{"compound": "USn2", "space_group": "Cmmm", "method": "r2SCAN", "cell volume (12 atoms) [Å³]": 318.1}
{"compound": "AlAsS2", "space_group": "P2/c", "method": "PBEsol", "cell volume (8 atoms) [Å³]": 152.7}
{"compound": "tin mercury sulfide SnHg2S3", "space_group": "Immm", "method": "PET-MAD-S 1.6 (machine-learned potential)", "cell volume [Å³]": 263.9, "number of formula units Z": 2}
{"compound": "vanadium carbide V4C3", "space_group": "Cmmm", "method": "r2SCAN", "cell volume [Å³]": 138.2, "number of atoms in the cell": 14}
{"compound": "SnSi5C3Ge3", "space_group": "P3m1", "method": "SevenNet-0 (machine-learned potential)", "remark": "doubtful: it relaxed to a cell whose proportions differ from the given one's by over 8%", "cell volume [Å³]": 195.2, "number of atoms in the cell": 12}
{"compound": "cesium lithium thallium chloride CsLi2TlCl4", "space_group": "P-4m2", "method": "r2SCAN+rVV10", "cell volume (8 atoms) [Å³]": 203.0, "volume per atom [Å³]": 25.37}
{"compound": "Zr5Pt3 intermetallic", "space_group": "P-4m2", "method": "PBEsol", "cell volume (Z = 1) [Å³]": 148.7}
{"compound": "hafnium molybdenum arsenide Hf3MoAs6", "space_group": "P21/m", "method": "r2SCAN+rVV10", "cell volume (40 atoms) [Å³]": 736.8}
{"compound": "ZrTaAu intermetallic", "space_group": "P4/nmm", "method": "r2SCAN+SOC", "cell volume [Å³]": 115.0, "number of atoms in the cell": 6}
{"compound": "vanadium rhodium cobalt germanide V2RhCoGe2", "space_group": "Pmn21", "method": "r2SCAN", "cell volume (Z = 2) [Å³]": 161.2}
{"compound": "CuInSTe", "space_group": "I212121", "method": "r2SCAN+SOC", "cell volume [Å³]": 408.5, "number of atoms in the cell": 16}
{"compound": "tantalum titanium vanadium silicide Ta2TiVSi4", "space_group": "P2/m", "method": "PBEsol", "cell volume (Z = 1) [Å³]": 126.9}
{"compound": "Sr2Cu3Ga2 intermetallic", "space_group": "C2/m", "method": "r2SCAN", "cell volume (14 atoms) [Å³]": 294.1}
{"compound": "spinel NiIn2O4", "method": "r2SCAN", "cell volume [Å³]": 706.8, "number of formula units Z": 8, "volume per atom [Å³]": 12.62}
{"compound": "diamond-cubic Ge", "method": "GFN1-xTB (tight binding)", "cell volume (8 atoms) [Å³]": 195.1}
{"compound": "HfZr intermetallic", "space_group": "P-6m2", "method": "PBE", "cell volume [Å³]": 45.94, "number of formula units Z": 1}
{"compound": "Ca4Au3Bi", "space_group": "I4/mmm", "method": "r2SCAN", "cell volume (16 atoms) [Å³]": 404.3}
{"compound": "lanthanum rhodium germanide LaRhGe", "space_group": "P4/nmm", "method": "PET-OMat-S (machine-learned potential)", "cell volume [Å³]": 132.3, "number of formula units Z": 2}
{"compound": "magnesium cadmium zinc sulfide Mg2CdZnS4", "space_group": "Cm", "method": "MACE-MPA-0 (machine-learned potential)", "cell volume [Å³]": 369.9, "number of formula units Z": 2}
{"compound": "La2CuIn2", "space_group": "C2/m", "method": "r2SCAN", "cell volume [Å³]": 553.0, "number of formula units Z": 4}
{"compound": "Cs2ThIBr5", "space_group": "I4mm", "method": "r2SCAN", "cell volume [Å³]": 759.3, "number of atoms in the cell": 18, "volume per atom [Å³]": 42.18}
{"compound": "SrTlO2Br", "space_group": "P21/m", "method": "PBEsol", "cell volume [Å³]": 244.1, "number of formula units Z": 2}
{"compound": "lithium hafnium zirconium selenide LiHf2ZrSe6", "space_group": "P-31m", "method": "r2SCAN", "cell volume [Å³]": 240.4, "number of formula units Z": 1}
{"compound": "ZnCr2TeSe3", "space_group": "R-3m", "method": "r2SCAN", "cell volume (hexagonal axes, Z = 6) [Å³]": 932.0, "volume per atom [Å³]": 22.19}